{"compound": "A-lanthanum oxide", "system": "Zr-on-La substitution neighboring a Si-on-La substitution", "method": "hybrid DFT (HSE06)", "remark": "the host may rearrange around Si_La–Zr_La(0); a level of Zr_La(0) may be missing", "binding energy (positive if they attract) (between neutral defects) [eV]": 0.94}
{"compound": "InGaZnO4 (IGZO)", "space_group": "P2/m", "system": "Ga vacancy neighboring a Mg-on-Zn substitution, chemically ordered alloy", "method": "hybrid DFT (HSE06)", "remark": "the host may rearrange around Mg_Zn–v_Ga(0); the host may rearrange around v_Ga(0); v_Ga can rearrange into a lower defect", "binding energy (positive if they attract) (Fermi level at the valence band's top) [eV]": 0.07, "binding energy (positive if they attract) (Fermi level at mid-gap) [eV]": 0.07, "binding energy (positive if they attract) (between neutral defects) [eV]": 0.07}
{"compound": "zinc-blende GaP", "space_group": "F-43m", "system": "S on P's site next to Zn on Ga's site", "method": "hybrid DFT (HSE06)", "binding energy (positive if they attract) (S_P(+1) + Zn_Ga(-1) → S_P–Zn_Ga(0)) [eV]": 0.63}
{"compound": "baddeleyite (zirconia)", "system": "Ta-on-Zr substitution neighboring a Cl-on-O substitution", "method": "PBE0", "remark": "the host may rearrange around Cl_O(+3)", "binding energy (positive if they attract) (Cl_O(+3) + Ta_Zr(+1) → Cl_O–Ta_Zr(+4)) [eV]": -0.55}
{"compound": "h-BN", "space_group": "P63/mmc", "system": "Mg on B's site next to N on B's site", "method": "hybrid DFT (HSE06)", "remark": "N_B(+2) may not be converged", "binding energy (positive if they attract) (Fermi level at the valence band's top) [eV]": 1.12}
{"compound": "diamond cubic Si", "space_group": "Fd-3m", "system": "Bi on Si's site next to interstitial F", "method": "hybrid DFT (HSE06)", "binding energy (positive if they attract) (Bi_Si(+1) + F_i(+1) → Bi_Si–F_i(+2)) [eV]": -0.48, "binding energy (positive if they attract) (Bi_Si(+1) + F_i(-1) → Bi_Si–F_i(0)) [eV]": 0.88}
{"compound": "zinc-blende InP", "space_group": "F-43m", "system": "Cd on In's site next to Mg on In's site", "method": "hybrid DFT (HSE06)", "binding energy (positive if they attract) (Cd_In(-1) + Mg_In(-1) + h⁺ → Cd_In–Mg_In(-1)) [eV]": -0.03, "binding energy (positive if they attract) (Cd_In(-1) + Mg_In(-1) → Cd_In–Mg_In(-2)) [eV]": -0.30}
{"compound": "zircon-type hafnium silicate", "system": "Hf vacancy neighboring a P-on-Si substitution", "method": "hybrid DFT (HSE06)", "remark": "P_Si–v_Hf can rearrange into a lower defect", "binding energy (positive if they attract) (P_Si(+1) + v_Hf(-2) → P_Si–v_Hf(-1)) [eV]": 1.21}